Task: estimate the MACE-MPA-0 (machine-learned potential) result for orthorhombic TiVSi<sub>4</sub> (F222, orthorhombic).
Answer: unit cell volume 317.3 Å³ and number of atoms in the cell 24

Q: What does DFT-r2SCAN give for hexagonal HfReSi (P-62m, hexagonal)?
A: The unit cell volume is 140.8 Å³ and the number of formula units Z is 3.

Task: estimate the DFT-r2SCAN result for LaZrSn (P4/nmm).
Answer: unit cell volume 176.3 Å³ and number of atoms in the cell 6

Q: What does r2SCAN+rVV10 give for rhombohedral K<sub>3</sub>Mn<sub>2</sub>OsH<sub>9</sub> (R-3m, rhombohedral)?
A: The unit cell volume (hexagonal axes, Z = 3) is 593.5 Å³.

Task: estimate the DFT-r2SCAN result for spinel ZnFe<sub>2</sub>O<sub>4</sub>.
Answer: unit cell volume (56 atoms) 597.5 Å³

Task: estimate the DFT-PBEsol result for fluorite-type Al<sub>2</sub>Cu (Fm-3m, cubic).
Answer: unit cell volume (Z = 4) 188.2 Å³

Task: estimate the DFT (LDA) result for Sr4CaCdO6 (C2/m).
Answer: unit cell volume (Z = 2) 359.5 Å³

Task: estimate the DFT-PBE result for Pt2Ni3Cu5 (C2/m).
Answer: unit cell volume 248.4 Å³ and number of formula units Z 2